## Sr2CoCuN in P4/mmm
r2SCAN meta-GGA results
average spin moment per Co atom including induced moments: 0.78 μ_B

## KNaMnI4 in P21/m
r²SCAN+U+rVV10 results
average spin moment per Mn atom including induced moments: 5 μ_B

## Y2CrFe in R3m
r2SCAN meta-GGA results
average spin moment per Cr atom including induced moments: 2.63 μ_B
average spin moment per Fe atom including induced moments: 1.75 μ_B

## LaCr4N4 in I4/m
r2SCAN meta-GGA results
average spin moment per Cr atom including induced moments: 2.4 μ_B

## EuIrAl4Si2 in P4/mmm
r²SCAN+U results
average spin moment per Eu atom including induced moments: 6.97 μ_B

## RbInVBr6 in P-31c
r²SCAN+U+rVV10 results
average spin moment per V atom including induced moments: 3 μ_B

## Fe2Ge3O8 in C2/m
r²SCAN+U results
average spin moment per Fe atom including induced moments: 4 μ_B

## (NH4)2VO(P2O7) in P4bm
r²SCAN+U+rVV10 results
average spin moment per V atom including induced moments: 1 μ_B

## Sr2Co(OH)6 in P21/c
r²SCAN+U results
average spin moment per Co atom including induced moments: 3 μ_B

## K2NaFeO3 in Cmme
r2SCAN meta-GGA results
average spin moment per Fe atom including induced moments: 4.75 μ_B

## MgCoMnF6 in P-31c
r²SCAN+U results
average spin moment per Co atom including induced moments: 3 μ_B
average spin moment per Mn atom including induced moments: 5 μ_B

## MnTa2Se5 in Cmcm
r2SCAN meta-GGA results
average spin moment per Mn atom including induced moments: 3.16 μ_B